r2SCAN+rVV10 gives AgPS$_3$ (P4$_2$/mnm, No. 136) a mean Bader charge (Ag) of 0.45 e, a mean Bader charge (P) of 1.57 e and a mean Bader charge (S) of -0.67 e.
DFT (r2SCAN) gives Ti$_2$Pd$_9$Ag (P4/mmm, No. 123) a mean Bader charge (Ti) of 1.60 e, a mean Bader charge (Pd) of -0.37 e and a mean Bader charge (Ag) of 0.10 e.
DFT (r2SCAN) gives ZrTiFe$_2$ (Fm$\bar{3}$m, No. 225) a mean Bader charge (Zr) of 1.23 e, a mean Bader charge (Ti) of 1.15 e and a mean Bader charge (Fe) of -1.19 e.
r2SCAN+U predicts that Am$_5$V$_2$O$_{12}$ (C2/m, No. 12) has a mean Bader charge (Am) of 2.17 e, a mean Bader charge (V) of 2.16 e and a mean Bader charge (O) of -1.26 e.
r2SCAN+rVV10 predicts that Rb6Br5F (C2/m) has a mean Bader charge (Rb) of 0.84 e, a mean Bader charge (Br) of -0.83 e and a mean Bader charge (F) of -0.89 e.
DFT (r2SCAN) predicts that La3Ni7Ga2 (R-3m) has a mean Bader charge (La) of 1.25 e, a mean Bader charge (Ni) of -0.53 e and a mean Bader charge (Ga) of -0.02 e.
DFT (r2SCAN) gives Ca$_3$PdAg (P2$_1$/c, No. 14) a mean Bader charge (Ca) of 1.28 e, a mean Bader charge (Pd) of -2.05 e and a mean Bader charge (Ag) of -1.77 e.
DFT (r2SCAN) gives Sc2Mn3Co (Cmcm) a mean Bader charge (Sc) of 1.43 e, a mean Bader charge (Mn) of -0.53 e and a mean Bader charge (Co) of -1.25 e.